Simulation summary

orthorhombic CMo in Amm2, orthorhombic was studied in DFT (r2SCAN), where its conventional cell volume (Z = 6) equals 124.1 Å³ and its volume per atom equals 10.34 Å³. orthorhombic PtV2 in Fmmm, orthorhombic was studied in hybrid DFT (HSE06), where its unit cell volume (12 atoms) equals 165.0 Å³. monoclinic AlGa3O6 in Cm, monoclinic was studied in DFT (PBEsol), where its cell volume V equals 204.7 Å³, its number of atoms in the cell equals 20 and its volume per atom equals 10.23 Å³. MgYPd4SnPb in C2/m was studied in SevenNet-0 (machine-learned potential), where its unit-cell volume equals 614.0 Å³ and its number of formula units Z equals 4. Within DFT (r2SCAN), cubic MnP in Fm-3m, cubic is found to have a unit-cell volume (Z = 4) of 124.9 Å³. trigonal H6MgNi11 in P-3m1, trigonal was studied in DFT (PBE), where its cell volume (Z = 1) equals 147.4 Å³. orthorhombic Cd2CuGaS4 in Pmn2_1, orthorhombic was studied in DFT (r2SCAN), where its conventional cell volume equals 348.6 Å³, its number of formula units Z equals 2 and its volume per atom equals 21.79 Å³. Within PET-OMat-S (machine-learned potential), orthorhombic CdSeTe3Zn3 in Pmm2, orthorhombic is found to have a cell volume of 236.8 Å³, a number of formula units Z of 1 and a volume per atom of 29.60 Å³. Within DFT (r2SCAN), hexagonal CuInY in P-62m, hexagonal is found to have a unit cell volume of 188.4 Å³ and a number of formula units Z of 3. Cs2InCl5 in I4mm was studied in SG4, where its unit-cell volume (16 atoms) equals 588.6 Å³. Within MS2, LiTaRuSi in F-43m is found to have a unit-cell volume (Z = 4) of 215.7 Å³ and a volume per atom of 13.48 Å³. tetragonal AlHf6P2 in P4/ncc, tetragonal was studied in r²SCAN+rVV10, where its cell volume V (72 atoms) equals 1314 Å³. tetragonal Ca2O6ScTa in P4/mmm, tetragonal was studied in SevenNet-0 (machine-learned potential), where its unit cell volume (10 atoms) equals 132.0 Å³. Within r²SCAN+U+rVV10, orthorhombic AgBr6MnSb in Pnn2, orthorhombic is found to have a unit-cell volume of 517.1 Å³ and a number of atoms in the cell of 18. tetragonal CaO3Pb2 in I4/mmm, tetragonal was studied in DFT (r2SCAN), where its volume of the unit cell (12 atoms) equals 206.9 Å³ and its volume per atom equals 17.24 Å³. RuCo2NiSi8 in P4/mmm was studied in RPBE, where its unit cell volume equals 165.7 Å³ and its number of formula units Z equals 1. tetragonal AgNi4SbSn2 in I4/mmm, tetragonal was studied in hybrid DFT (HSE06), where its unit cell volume (16 atoms) equals 272.4 Å³. Within r²SCAN+rVV10, RbClO4 in I-4 is found to have a unit cell volume (12 atoms) of 187.8 Å³ and a volume per atom of 15.65 Å³. tetragonal SSe3Zn4 in P-4m2, tetragonal was studied in Stillinger-Weber (force field), where its cell volume (8 atoms) equals 176.8 Å³. Within DFT (r2SCAN), orthorhombic BiCa2O6V in Cmc2_1, orthorhombic is found to have a unit cell volume (Z = 4) of 587.6 Å³ and a volume per atom of 14.69 Å³. Within DFT (r2SCAN), orthorhombic AsO6Rh2 in Pnnm, orthorhombic is found to have a unit cell volume of 187.7 Å³, a number of atoms in the cell of 18 and a volume per atom of 10.43 Å³. monoclinic GeO6Pt2 in C2/m, monoclinic was studied in r²SCAN+rVV10, where its unit cell volume (18 atoms) equals 205.8 Å³. tetragonal Pb2STe in P4/mmm, tetragonal was studied in DFT (PBEsol), where its volume of the unit cell equals 119.0 Å³, its number of atoms in the cell equals 4 and its volume per atom equals 29.75 Å³. cubic SiSn in Pm-3m, cubic was studied in GFN1-xTB (tight binding), where its cell volume equals 34.39 Å³ and its number of formula units Z equals 1.